Calculated properties

| Formula | Symmetry | Theory | Unscreened intraband plasma energy [eV] | Unscreened plasma energy (minimum over polarisation directions) [eV] | ħω of the lowest plasmon [eV] | Solar absorptance of an opaque sample [%] | Daylight transmission at 10 nm thickness [%] | Width of the hyperbolic region [eV] |
|---|---|---|---|---|---|---|---|---|
| monoclinic barium palladium antimonide Ba3Pd2Sb4 | C2/m, #12 | r2SCAN+rVV10 | 2.40 | 1.60 | 11.22 | 54 | 38 | 0.00 |
| Sc10Ge6C | P-31m | r²SCAN | 1.81 | 1.59 | 15.82 | 52 | 27 | 0.00 |